| crystal | space group | case | functional | remark | result |
|---|---|---|---|---|---|
| monoclinic Sr2Mg2Au | C2/c | - | DFT-r2SCAN | - | convex hull distance ΔE_hull 74 meV atom⁻¹; atomisation energy per atom 2.43 eV atom⁻¹; electronic density of states at the Fermi level N(EF) 0.65 per eV per atom; unrenormalized Sommerfeld coefficient γ0 7.60 mJ/(mol K²); calculated density 4.54 g/cm3; energy of formation including the spin-orbit interaction -0.349 eV atom⁻¹ |
| Rh2ZnGe | P4/mmm | (110) surface, 4.2 Å film | PBEsol+DMFT | - | γ 5.092 mJ/(mol K²) |
| Pd2Ag | I4/mmm | - | DFT-r2SCAN | - | convex hull distance ΔE_hull 12 meV atom⁻¹; atomisation energy per atom 3.73 eV atom⁻¹; electronic density of states at the Fermi level N(EF) 0.74 per eV per atom; unrenormalized Sommerfeld coefficient γ0 5.25 mJ/(mol K²); calculated density 11.35 g/cm3 |
| tetragonal LaSc5In4 | P4/mmm | - | DFT-r2SCAN | - | convex hull distance ΔE_hull 111 meV atom⁻¹; atomisation energy per atom 3.78 eV atom⁻¹; electronic density of states at the Fermi level N(EF) 0.48 per eV per atom; unrenormalized Sommerfeld coefficient γ0 11.3 mJ/(mol K²); calculated density 5.73 g/cm3 |
| hexagonal Pd3InSn2 | P6/mmm | P6/mmm order with 60% unlike pairs | PBEsol+DMFT | - | γ 3.240 mJ/(mol K²) |
| trigonal Pd3In2 | P-3m1 | - | PBEsol+DMFT | - | γ 4.530 mJ/(mol K²) |
| tetragonal Ba4InBi4 | P42/nmc | - | r2SCAN+rVV10 | - | convex hull distance ΔE_hull 50 meV atom⁻¹; atomisation energy per atom 3.39 eV atom⁻¹; electronic density of states at the Fermi level N(EF) 0.53 per eV per atom; unrenormalized Sommerfeld coefficient γ0 11.25 mJ/(mol K²); calculated density 6.49 g/cm3; energy of formation including the spin-orbit interaction -0.999 eV atom⁻¹ |
| monoclinic Rh6IrZn | C2/m | - | DFT-r2SCAN | - | convex hull distance ΔE_hull 22 meV atom⁻¹; atomisation energy per atom 5.25 eV atom⁻¹; electronic density of states at the Fermi level N(EF) 0.99 per eV per atom; unrenormalized Sommerfeld coefficient γ0 18.64 mJ/(mol K²); calculated density 13.22 g/cm3; energy of formation including the spin-orbit interaction -0.104 eV atom⁻¹ |
| cubic RuGe | Pm-3m | - | DFT (LDA) | - | Cp at room temperature 47.52 J/(mol K); entropy at 298.15 K 60.00 J/(mol K) |
| VSb4 | C2/c | - | PBEsol+DMFT | - | γ 18.415 mJ/(mol K²) |
| tetragonal In5Pb3 | P4/mmm | - | DFT-r2SCAN | - | atomisation energy per atom 2.55 eV atom⁻¹; electronic density of states at the Fermi level N(EF) 0.51 per eV per atom; unrenormalized Sommerfeld coefficient γ0 9.52 mJ/(mol K²); calculated density 8.81 g/cm3; energy of formation including the spin-orbit interaction 0.008 eV atom⁻¹ |
| amorphous Si58N33O9 (ρ = 2.595 g/cm³) | - | - | r2SCAN+rVV10 | a learned potential made the glass | S_vib at room temperature 1.65 k_B per atom; vibrational zero-point energy 92.1 meV atom⁻¹ |